Computed values

tetragonal BaCdSbF (space group No. 129) was studied in r2SCAN+rVV10, where its density equals 6.36 g/cm³, its energy above competing phases equals -37 meV/atom and its cohesive energy equals 3.86 eV/atom. monoclinic Y(NO3)3 (space group No. 14) was studied in G₀W₀@HSE06, where its least direct gap by G0W0 from HSE06 equals 7.90 eV and its excess of the least direct gap over the band gap by G0W0 from HSE06 equals 0.00 eV. trigonal W2MoTe6 (space group No. 156) was studied in r2SCAN, where its r2SCAN gap without the coupling equals 0.96 eV. hexagonal YZnAl (space group No. 187) was studied in r2SCAN, where its bulk modulus equals 76 GPa.